Computed values

GGA-PBEsol predicts that YLi2B2C in I4/mmm has a unit-cell volume of 150.4 Å³, a number of formula units Z of 2 and a volume per atom of 12.53 Å³. r2SCAN meta-GGA gives KCdSbTe2S in Cmc21 a unit-cell volume of 775.2 Å³ and a number of formula units Z of 4. MACE-MPA-0 (machine-learned potential) predicts that Sn2HfRuO6 in P4/mmm has a unit cell volume (10 atoms) of 135.5 Å³. HSE06 hybrid DFT predicts that CsYO2 in P63/mmc has a unit cell volume (Z = 2) of 147.0 Å³.